When Cs₂KScCl₆ in #146 is calculated with r2SCAN+rVV10, the net magnetic moment per formula unit is 0.00 μB.
We ran DFT (r2SCAN) on Y₂₃HfTaMo₃O₄₈ in #1 and found that its total spin moment is 0.00 μB per formula unit.
When Cs₂MnH₅F in #107 is calculated with DFT (r2SCAN) (remark: another spin order may be lower), the magnetic moment is 3.00 μB/formula unit.
We ran r2SCAN+rVV10 on TaNi₂TeSe in #62 and found that its magnetic moment per formula unit is 0.00 μB.
We ran hybrid DFT (HSE06) on Th₂MnN₃ in #12 and found that its magnetic moment per formula unit is 0.00 μB.
We ran r2SCAN+rVV10 on V₂Ni₃Sb₃ in #44 and found that its net magnetic moment is 0.00 μB/formula unit.
When K3CrH5 in P4/mmm is calculated with DFT (r2SCAN), the magnetic moment is 0.00 μB/formula unit.
We ran DFT-PBEsol on NiTa2O6 in P42/mnm (remark: in its own antiferromagnetic order) and found that its magnetic moment per formula unit is 0.00 μB.
We ran DFT (r2SCAN) on SrThSc2PtGeN in P4/nmm and found that its total magnetic moment is 0.00 μB/formula unit.
We ran DFT (r2SCAN) on Nb2N3 in Fddd and found that its net moment is 0.00 μB/formula unit.
We ran DFT-PBEsol on NdPd2Pb2 in I4/mmm (remark: not the ground state; doubtful: a reported test of magnetic order or of stability may not show what is said of it) and found that its magnetic moment is 3.71 μB/formula unit.
When MgMnSn₂O₆ in #146 is calculated with r2SCAN+rVV10 (remark: another spin order may be lower), the total spin moment per formula unit is 5.0 μB.
When Fe3GaSb2 in P6/mmm is calculated with DFT (r2SCAN), the magnetic moment per formula unit is 7.2 μB.
We ran PBEsol+SOC on UAu₂ in #65 and found that its magnetic moment per formula unit is 0.00 μB.
We ran BLYP on Ni₃V₂O₈ in #64 and found that its magnetic moment is 2.00 μB/formula unit.
When Ni₃Fe₂Co in #38 is calculated with DFT-PBEsol (remark: another spin order may be lower), the total magnetic moment is 8.53 μB per formula unit.
When NaIrPdZn₃ in #187 is calculated with DFT (r2SCAN), the net magnetic moment per formula unit is 0.00 μB.
When NdVO4 in I41/amd is calculated with DFT (r2SCAN) (remark: 4f moments left out), the total magnetic moment per formula unit is 0.00 μB.
When Zr3AlO in Pm-3m is calculated with r2SCAN+rVV10 (remark: the magnetic order is undecided), the total spin moment is 0.74 μB per formula unit.
When L10 CoPt in P4/mmm is calculated with DFT (r2SCAN), the magnetic moment is 2.44 μB per formula unit.
We ran DFT (r2SCAN) on Li₃Mg₂US₆ in #12 and found that its net magnetic moment is 0.00 μB per formula unit.
When Li₄Fe₄As₃Bi in #99 is calculated with DFT-PBEsol (remark: another spin order may be lower), the magnetic moment per formula unit is 1.39 μB.
When Nd₂PbC in #194 is calculated with DFT (r2SCAN) (remark: 4f moments left out), the total magnetic moment is 0.00 μB per formula unit.
We ran hybrid DFT (HSE06) on Li2CdGeO4 in Pmn21 and found that its magnetic moment is 0.00 μB per formula unit.